CuAgBi2O4 [P1] / DFT (r2SCAN) / cell volume 148.1 Å³ / number of atoms in the cell 8
MoSeS [P-3m1] / GFN1-xTB (tight binding) (remark: doubtful: it relaxed to a cell whose proportions differ from the given one's by over 8%) / cell volume 227.9 Å³ / number of formula units Z 4
BaSrOS [P4/mmm] / DFT (PBE) / cell volume 102.6 Å³ / number of formula units Z 1 / volume per atom 25.65 Å³
TaMoC2 [P-6m2] / PET-OMat-S (machine-learned potential) / cell volume 50.56 Å³ / number of formula units Z 1
K2YbBe2F8 [R-3m] / DFT (r2SCAN) / cell volume (hexagonal axes) 496.5 Å³ / number of formula units Z 3 / volume per atom 12.73 Å³
CaMgTi2O6 [C2/c] / DFT (r2SCAN) / cell volume (Z = 4) 549.6 Å³ / volume per atom 13.74 Å³
Hf3Pd12Cu [P4/mmm] / DFT (r2SCAN) / cell volume 246.9 Å³ / number of atoms in the cell 16
PbTiO3 [R3m] / AM05 / cell volume (hexagonal axes, Z = 3) 185.7 Å³